First-principles data

formula & space group & method & result \\
\hline
orthorhombic Ca3Co2Sn7 & No. 65 & DFT (r2SCAN) & sizes of spin moments (with spin-orbit coupling, Co) 0.68 μB \\
monoclinic IrWSe4 & No. 8 & r²SCAN+rVV10 & sizes of spin moments (with spin-orbit coupling, W) 0.42 μB \\